First-principles data

crystal; symmetry; functional; atomic volume [Å^3/atom]
Ba5Ag2Au; C2/c; r²SCAN; 44
Zr2N; P42/mnm; LDA; 15
Rb2SrCaAsP; Pm; SevenNet-0+D3(BJ) (machine-learned potential); 35
AgAu4SbSn2; Pmm2; GGA-PBEsol; 21
Ca2O(OH)2; P-3m1; r2SCAN+rVV10; 12
ZrTi2Ni3PdAs4; Pm; r²SCAN; 16
Ba4AuI2Cl; P2/m; r2SCAN+rVV10; 39
C2HgN2Se2; P21/c; rVV10; 22
BaNiCl6; R-3m; PET-OMAD-S (machine-learned potential); 23
Cd5SSe4; R3m; r2SCAN+D3(BJ)-ATM+SOC; 28
Lu2ZrN3; P-3m1; PET-OMAD-S (machine-learned potential); 12
NaPuO(PO4); C2/c; r²SCAN; 14